Compound	Space group	Case	Theory	Migration energy Em of Cu_i along the easiest route [eV]
ordered ZnTe0.5Se0.5	P-4m2	ion: Cu, by: interstitial, directions: 1	r2SCAN+rVV10 (on a learned potential's structures, which DFT didn't relax again where its forces were small, with any size correction from that potential's own relaxations)	0.17